Cd$_{2}$HgBe$_{2}$Te$_{5}$ (space group R3m) / DFT-PBEsol / elastic constant C13 30.38 GPa / elastic constant C33 100.9 GPa / elastic constant C44 16.19 GPa / Poisson's ratio (Hill average) 0.320 / longitudinal speed of sound in a polycrystal 3.382 km/s / transverse speed of sound in a polycrystal 1.740 km/s
RuIr6Ga (space group P4/mmm) / DFT-r2SCAN / mean interband ε2 from 800 to 2500 nm 75
La$_{2}$Pd$_{2}$In (space group P4/mbm) / DFT-r2SCAN / mean Bader charge (La) 1.43 e / mean Bader charge (Pd) -1.18 e / mean Bader charge (In) -0.51 e
Fr$_{2}$CrS$_{2}$ (space group Ibam) / r²SCAN+rVV10 / field gradient Vzz (S) -2.67 ×10²¹ V/m² / field gradient's asymmetry (S) 0.60 / quadrupole coupling size (S) 4.48 MHz / highest NQR line (S) 2.37 MHz